According to r²SCAN+rVV10 with HSE06 band edges, TiN (001) bonded to SiO₂ (110) (rutile structure) has an electron barrier of 3.38 eV.

According to r²SCAN+rVV10 with HSE06 band edges, a Pm3̄m NdZn (111) contact on Pmc2₁ AlInN₂ (100) [wurtzite (11-20)], coincidence cell 2 (remark: this method failed a lab check: a barrier's change between two metals on one substrate; 4f levels left out) has an electron barrier of 0.822 eV and a hole barrier of 1.69 eV.

According to r²SCAN+rVV10 with HSE06 band edges, a Fm3̄m Au (100) contact on P4̄3m Cu₃VSe₄ (100) (remark: this method failed a lab check: a barrier's change between two metals on one substrate) has an electron barrier of 0.895 eV and a hole barrier of 0.802 eV.

According to r²SCAN with HSE06 band edges, BeTe (001) contacted by NiSi (remark: this method failed a lab check: a barrier's change between two contacts on one III–V crystal; this method failed a lab check: a barrier's change between two nitrides or other such compounds on Si or Ge) has an electron barrier of 1.88 eV and a hole barrier of 0.53 eV.

At the r²SCAN with HSE06 band edges level, N-terminated diamond (001) contacted by Ni₂Si (remark: this method failed its lab check) shows an electron barrier of 2.87 eV and a hole barrier of 2.43 eV.

According to r²SCAN+rVV10 with HSE06 band edges, Pa-3 CuS2(110) on P63/mmc BaAgP(11-20) (remark: this method failed a lab check: a barrier's change between two metals on one substrate) has an electron barrier of 0.874 eV and a hole barrier of -0.139 eV.

According to r²SCAN with HSE06 band edges, Cd on SiGe(001) has an electron barrier of 0.928 eV and a hole barrier of 0.107 eV.

At the r²SCAN+rVV10 with HSE06 band edges level, a P6̄m2 MoP (101̄0) contact on Ia3̄ La₂O₃ (110) (remark: this method failed a lab check: a barrier's change between two metals on one substrate) shows an electron barrier of 2.08 eV and a hole barrier of 2.83 eV.

According to r²SCAN with HSE06 band edges, Lu on BAs(110) (remark: this method failed a lab check: a barrier's change between two contacts on one III–V crystal; this method failed a lab check: a barrier's change between two nitrides or other such compounds on Si or Ge) has an electron barrier of 1.44 eV and a hole barrier of 0.32 eV.

According to r²SCAN+rVV10 with HSE06 band edges, a P4₂/mnm IrO₂ (110) contact on P4₂/mnm TiO₂ (100), coincidence cell 3 (remark: this method failed a lab check: a barrier's change between two metals on one substrate) has an electron barrier of 1.20 eV and a hole barrier of 2.17 eV.

At the r²SCAN with HSE06 band edges level, LaSi2 on GaP(110) (remark: this method failed a lab check: a barrier's change between two contacts on one III–V crystal; this method failed a lab check: a barrier's change between two nitrides or other such compounds on Si or Ge) shows an electron barrier of 1.01 eV and a hole barrier of 1.22 eV.

At the r²SCAN with hybrid band edges level, the interface between a-Hf₀.₈Ga₀.₂O₁.₉ and InAlAs₂ (remark: a learned potential made the glass; this method failed its lab check) shows an electron barrier of 1.447 eV and a hole barrier of 2.91 eV.

At the r2SCAN level, In in place of Ge at the interface of TiGe2(010) on Ge(001) (1.24×10¹⁴ per cm²) (remark: the Fermi level reaches a band edge; an idealized interface; this method failed its lab check) shows an electron barrier of 0.38 eV and a hole barrier of -0.03 eV.

At the r²SCAN with HSE06 band edges level, AlN (0001̄) contacted by PtSn₂ (remark: this method failed its lab check) shows an electron barrier of 3.07 eV and a hole barrier of 2.54 eV.

At the r²SCAN+rVV10 with HSE06 band edges level, a P4₂/mnm RuO₂ (100) contact on I4̄2d ZnGeP₂ (110) (remark: this method failed a lab check: a barrier's change between two metals on one substrate) shows an electron barrier of 0.953 eV and a hole barrier of 0.914 eV.

According to r²SCAN+rVV10 with HSE06 band edges, I4/mmm TaNi2(110) on Fm-3m RaF2(111) (remark: this method failed a lab check: a barrier's change between two metals on one substrate) has an electron barrier of 1.64 eV and a hole barrier of 6.16 eV.

According to r²SCAN+rVV10 with HSE06 band edges, a P6₃/mmc Mg (0001) contact on P3̄m1 CaMg₂Bi₂ (0001) (remark: this method failed a lab check: a barrier's change between two metals on one substrate) has an electron barrier of 0.801 eV.

According to r²SCAN+rVV10 with HSE06 band edges, Fm-3m Au(111) on R-3 CaPtF6(01-12) (remark: this method failed a lab check: a barrier's change between two metals on one substrate) has an electron barrier of 0.782 eV and a hole barrier of 3.86 eV.

According to r²SCAN with HSE06 band edges, Ti2Pd3 on AlSb(001) (remark: this method failed its lab check) has an electron barrier of 1.04 eV and a hole barrier of 0.53 eV.

According to r²SCAN+rVV10 with HSE06 band edges, a Fm3̄m PrH₂ (111) contact on I4₁/amd TiO₂ (101) (remark: this method failed a lab check: a barrier's change between two metals on one substrate; 4f levels left out) has an electron barrier of 0.0450 eV and a hole barrier of 3.55 eV.

At the r²SCAN with HSE06 band edges level, InP (001) contacted by Mo₃Si (remark: this method failed a lab check: a barrier's change between two contacts on one III–V crystal; this method failed a lab check: a barrier's change between two nitrides or other such compounds on Si or Ge) shows an electron barrier of 0.28 eV and a hole barrier of 1.06 eV.

According to r²SCAN with HSE06 band edges, AlSb (001) contacted by K (remark: this method failed a lab check: a barrier's change between two contacts on one III–V crystal; this method failed a lab check: a barrier's change between two nitrides or other such compounds on Si or Ge) has an electron barrier of 0.742 eV and a hole barrier of 0.830 eV.

According to r²SCAN with HSE06 band edges, TaN on Ge(110) (remark: this method failed its lab check) has an electron barrier of 0.74 eV and a hole barrier of -0.09 eV. In the lab, TaN on Ge shows a Schottky barrier for electrons of 0.22 eV (n-type, sputtered nitride with 54.2% N).

According to r²SCAN+rVV10 with HSE06 band edges, a P6₃/mmc AlTi₄N₃ (0001) contact on Pnma CaZrO₃ (001) (remark: this method failed a lab check: a barrier's change between two metals on one substrate) has an electron barrier of 0.789 eV and a hole barrier of 4.84 eV.

At the r2SCAN level, H interstitial at the NiSi(212)/Si(001) interface (1.69×10¹⁴ per cm²) (remark: a nearly equal site gives another shift; an idealized interface; this method failed its lab check) shows an electron barrier of 0.60 eV and a hole barrier of 0.18 eV.

At the r²SCAN+rVV10 with HSE06 band edges level, a Pm3̄m Ba₃SnO (111) contact on Fm3̄m CaF₂ (111) (remark: this method failed a lab check: a barrier's change between two metals on one substrate) shows an electron barrier of 2.91 eV and a hole barrier of 6.58 eV.

According to r²SCAN with hybrid band edges, the interface between a-ScO₁.₀₉N₀.₂₇ and SiGe (remark: a learned potential made the glass; this method failed its lab check) has an electron barrier of 1.619 eV and a hole barrier of 1.759 eV.

At the r²SCAN+rVV10 with HSE06 band edges level, a P6₃/mmc Mo₂GaC (0001) contact on I4̄2d ZnGeAs₂ (110) (remark: this method failed a lab check: a barrier's change between two metals on one substrate) shows an electron barrier of 0.407 eV and a hole barrier of 0.614 eV.

At the r²SCAN with hybrid band edges level, the interface between a-B₀.₆Hf₀.₄O₁.₇ and GaN (remark: a learned potential made the glass; this method failed a lab check: barrier for electrons) shows an electron barrier of 3.027 eV.

According to r²SCAN+rVV10 with HSE06 band edges, a P4/mbm V₃B₂ (100) contact on I4̄2d MgSiAs₂ (101) (remark: this method failed a lab check: a barrier's change between two metals on one substrate) has an electron barrier of 0.800 eV and a hole barrier of 0.957 eV.

According to r²SCAN+rVV10 with HSE06 band edges, a Pm3̄m LaPd₃ (110) contact on P2₁/m TiS₃ (001) (remark: this method failed a lab check: a barrier's change between two metals on one substrate) has an electron barrier of 0.28 eV and a hole barrier of 0.81 eV.

At the r²SCAN with HSE06 band edges level, ScGe on InGaP2(110) (remark: this method failed its lab check) shows an electron barrier of 0.77 eV and a hole barrier of 0.97 eV.